Calculated properties

- fergusonite samarium niobate, hole carriers: r2SCAN with spin–orbit coupling Seebeck coefficient α for a doping density of 1e+18/cm³ at 300 K 632 μV/K, Seebeck coefficient α for a doping density of 1e+19/cm³ at 300 K 435 μV/K, Seebeck coefficient α for a doping density of 1e+20/cm³ at 300 K 248 μV/K, Seebeck coefficient α for a doping density of 1e+21/cm³ at 300 K 109 μV/K
- lutetium nickel oxide Lu₃Ni₅O₁₂ (Ia-3d, no. 230): DFT-HSE06 calculated bandgap 1.79 eV